formula; symmetry; case; theory; result
IrCoP; F4̄3m; (100) face, outermost layer P, subsurface CoIr and, on the other side, outermost layer CoIr, subsurface P; DFT (r2SCAN); "mean surface energy 2.28 J/m²; mean tensile surface stress averaged over directions 3.2 N/m"
La2CuSbS6; P21/c; (11-1) surface, ending in S over Cu2Sb2 and, on the other side, ending in 3 S over La; DFT (r2SCAN); "mean surface energy 0.46 J/m²; mean tensile surface stress averaged over directions 0.9 N/m"
Zr2TiN; Immm; (011) surface, ending in Zr over N and, on the other side, ending in Ti over Zr; DFT (r2SCAN); "mean surface energy 2.19 J/m²; mean tensile surface stress averaged over directions 1.6 N/m"
Ga₃Ba₃Si; Imm2; (011) face, outermost layer Ba, subsurface Ba, Ga and Si and, on the other side, outermost layer Ba, subsurface Ga and Ga; DFT (r2SCAN); "mean surface energy 0.74 J/m²; mean tensile surface stress averaged over directions 0.6 N/m"
ordered CdSn₀.₅Ge₀.₅P₂; I4̄; (110) face, outermost layer CdGeP₂, subsurface P and, on the other side, outermost layer P, subsurface CdSn; DFT (r2SCAN); "mean surface energy 0.70 J/m²; empty surface states below conduction bottom 0.11 eV; mean tensile surface stress averaged over directions 0.6 N/m"
MnTaP; Pnma; (100) face, outermost layer Ta, subsurface Ta and, on the other side, outermost layer Mn, subsurface P; DFT (r2SCAN); "mean surface energy 2.32 J/m²; mean tensile surface stress averaged over directions 1.4 N/m"
V₉S₈; P1; (001) face, outermost layer V₂S₂, subsurface S and, on the other side, outermost layer V₂S₂, subsurface 2 S; DFT (r2SCAN); "mean surface energy 0.67 J/m²; mean tensile surface stress averaged over directions -0.4 N/m"
Zn₁₇Ho₂; R3̄m; (0001) face, outermost layer Zn, subsurface 3 Zn and, on the other side, outermost layer Ho₂Zn₆, subsurface Zn; DFT (r2SCAN); "mean surface energy 1.18 J/m²; mean tensile surface stress averaged over directions 1.9 N/m"
Heusler InAg₂Gd; -; (111) face, outermost layer a half-occupied layer of Ag, subsurface Gd and, on the other side, outermost layer a half-occupied layer of Ag, subsurface In; DFT (r2SCAN); "mean surface energy 1.18 J/m²; mean tensile surface stress averaged over directions 1.4 N/m"
ThCr2Si2-type SrPd2Sb2; I4/mmm; (101) surface, ending in Sr over Pd and, on the other side, ending in Pd over Sb; DFT (r2SCAN); "mean surface energy 0.77 J/m²; mean tensile surface stress averaged over directions 0.7 N/m"
Sn₈NiLa₄; Pmm2; (001) face, outermost layer Sn, subsurface La, 2 Sn, La, Sn, Sn, La and Ni and, on the other side, outermost layer Sn, subsurface La; DFT (r2SCAN); "mean surface energy 0.93 J/m²; mean tensile surface stress averaged over directions -1.1 N/m"
skutterudite Pt₄LaGe₁₂; -; (211) face, outermost layer Ge, subsurface Ge and LaPt₂ and, on the other side, outermost layer Ge, subsurface Ge and Ge; DFT (r2SCAN); "mean surface energy 1.20 J/m²; mean tensile surface stress averaged over directions 0.4 N/m"